N1 P3 S3 Sc8 (R-3m)
functional: r2SCAN
atomic volume: 18.4 A^3/atom

InAl4Sb5 (Imm2), Co on In's site
functional: r2SCAN+rVV10 with HSE06 band edges
zero-phonon energy for hole capture at a centre of charge -2: 1.35 eV
reorganisation energy λ for hole capture by a centre of charge -2: 0.12 eV
avg. phonon energy (h⁺ capture at q = -2): 18 meV
lower bound on the Huang–Rhys factor S for hole capture in charge state -2: 6.6
classical NMP hole-capture barrier (initial charge state -2): 3.19 eV
emission peak energy for radiative hole capture in charge state -2: 1.23 eV

Ta2AuZn (P4/mmm)
functional: WC
calculated Eg: 0.00 eV

cubic NaF(100)/cubic CdTe(100) heterojunction
functional: r2SCAN+rVV10 with HSE06 band edges
ΔEv (NaF relative to CdTe): -4.54 eV
ΔEc (NaF relative to CdTe): 3.00 eV

Ge1 O4 Sr2 (P2_1/c), substitutional vanadium on the Ge site
functional: HSE06
zero-phonon energy for hole capture at a centre of charge 0: 3.55 eV
reorganisation energy λ for hole capture by a centre of charge 0: 1.29 eV
avg. phonon energy (h⁺ capture at q = 0): 81 meV
lower bound on the Huang–Rhys factor S for hole capture in charge state 0: 16.0
classical NMP hole-capture barrier (initial charge state 0): 0.99 eV
emission peak energy for radiative hole capture in charge state 0: 2.26 eV

Ag3 Mg1 Sc2 (P4/mmm)
functional: r2SCAN
enthalpy of formation: -0.25 eV per atom

low quartz (SiO2), O vacancy (V(O))
functional: HSE06
transition level ε(+2/0) measured from the VBM: 2.45 eV
transition level ε(+2/0) measured down from the CBM: 5.33 eV
transition level ε(0/−1) measured from the VBM: 7.75 eV
transition level ε(0/−1) measured down from the CBM: 0.04 eV

SnGe (R-3m)
functional: MS0
atomic volume: 28.9 A^3/atom

La2MgNiBi (P4/mmm)
functional: r2SCAN+rVV10
⟨V_Bader⟩(La): 25.3 Å3
⟨V_Bader⟩(Mg): 9.7 Å3
⟨V_Bader⟩(Ni): 28.7 Å3
⟨V_Bader⟩(Bi): 49.3 Å3

Ag4 Ti3 Zr1 (P4mm)
functional: PBEsol
room-temperature resistivity: 19.2 μΩ·cm

O24 P6 V1 W3 (P1)
functional: r2SCAN+U
magnetic moment on the vanadium atom: 1.54 μB

Cl5 P1 (C2/m)
functional: r2SCAN+rVV10
B0: 15 GPa

Al1 Ti4 (Imma)
functional: r2SCAN
net magnetic moment μ: 0.00 μ_B/atom

ScZn2 (P63/mmc), (10-10) surface, ending in Sc2Zn over 2 Zn
functional: r2SCAN
workfunction: 3.46 eV

F1 O1 Y1 (Pbca)
functional: r2SCAN
⟨q_Bader⟩(Y): 2.29 e
⟨q_Bader⟩(O): -1.44 e
⟨q_Bader⟩(F): -0.85 e

La3Zn4Ga4 (Immm)
functional: r2SCAN
⟨V_Bader⟩(La): 23.9 Å3
⟨V_Bader⟩(Zn): 19.4 Å3
⟨V_Bader⟩(Ga): 22.8 Å3

C14H10BrMnN2O3S (P-1)
functional: r2SCAN+rVV10
average electron effective mass: 5.10 mₑ

Nb1 O6 Ti1 Y1 (P-31c)
functional: r2SCAN
absolute value of eQV_zz/h at the oxygen nucleus: 0.863 MHz
highest nuclear quadrupole resonance frequency of oxygen: 0.242 MHz

C5 Mo1 Nb1 Si3 (P3m1)
functional: SevenNet-l3i5 (machine-learned potential)
elastic modulus C11: 278.6 GPa
elastic modulus C12: 102.6 GPa
elastic modulus C13: 126.9 GPa
elastic modulus C33: 302.7 GPa
elastic modulus C44: -29.00 GPa

Hf1 Nb3 O6 (R-3)
functional: r2SCAN
effective mass of holes in the a–b plane: 2.3 mₑ
mh* along c: 5.1 mₑ

Ac2 Pu1 Rb3 Se6 (C2/m)
functional: r2SCAN+rVV10
actinium electric field gradient (Vzz): 12.3 ×10²¹ V/m²
quadrupole asymmetry parameter for actinium: 0.00

Au7 Rb4 Sn2 (R-3m)
functional: r2SCAN
position of the reflectivity dip: 620 nm
reflectivity at the bottom of the spectral dip: 33 %

Ag1 F1 Sr1 Te1 (P4/nmm)
functional: HSE06
calculated Eg: 2.22 eV

MgAl2O4 spinel (Fd-3m), uniaxial [111] strain of +1.5%
functional: r2SCAN+D3(BJ)
calculated lowest direct band-gap energy E_dir: 6.180 eV